Compound; Symmetry; Method; Result
Zn4OTeS2; P-42m; OFR2; volume of the unit cell (8 atoms) 152.0 Å³
RbMg2AsSe; I-4m2; MACE-MPA-0 (machine-learned potential); "volume of the unit cell 325.8 Å³; number of formula units Z 2"